Calculated properties

Formula & Space group & System & Theory & Result \\
\hline
Ti3Co7 & C2/m & at 5 GPa & r²SCAN & distance from titanium to the furthest atom in its first coordination sphere 2.808 Å; change in cell volume -2.106 % \\
TiMoAs$_{2}$ & No. 26 & uniaxially strained by -1% along [001] & r²SCAN & distance from titanium to the furthest atom in its first coordination sphere 2.953 Å; mean lateral strain ε$_{lat}$ 0.312 % \\
Hf$_{2}$TiPd$_{4}$P$_{4}$ & No. 6 & uniaxially strained by -1.5% along [001] & r²SCAN & distance from titanium to the furthest atom in its first coordination sphere 3.025 Å; mean lateral strain ε$_{lat}$ 0.521 % \\